Computed values

Tl₄Ga₄Se₂TeS₅ (Pm); GGA-PBEsol; conventional cell volume: 391.7 Å³; number of formula units Z: 1
WCoPt₆ (Fmmm); HSE (remark: doubtful); conventional cell volume (32 atoms): 475.3 Å³; volume per atom: 14.85 Å³
InGa5Sb6 (P3m1); MACE-MPA-0+D3(BJ) (machine-learned potential); conventional cell volume: 355.4 Å³; number of formula units Z: 1
Y₂ScAlN₄ (Cm); GGA-PBE; conventional cell volume (16 atoms): 243.7 Å³
chromium sulfur bromide (CrSBr) (Pmmn); DFT-LDA; conventional cell volume (6 atoms): 124.5 Å³
In₂NP (P6̄m2); rev-vdW-DF2; conventional cell volume: 99.39 Å³; number of atoms in the cell: 4
PbHf₂O₆ (P321); r²SCAN; conventional cell volume (Z = 3): 346.1 Å³
Pt₅AlP (P4/mmm); r²SCAN; conventional cell volume (7 atoms): 104.6 Å³
Ag₂LaAs₂ (P3̄m1); HSE; conventional cell volume (Z = 1): 116.8 Å³; volume per atom: 23.37 Å³
Hg₃Zn₂SeTe₄ (Imm2); r²SCAN; conventional cell volume (20 atoms): 626.1 Å³; volume per atom: 31.31 Å³
antiperovskite Dy₃InN; r²SCAN; conventional cell volume: 110.0 Å³; number of atoms in the cell: 5; volume per atom: 22.00 Å³
Zr₅Fe₄Co (P4/mmm); GGA-PBEsol; conventional cell volume (10 atoms): 153.3 Å³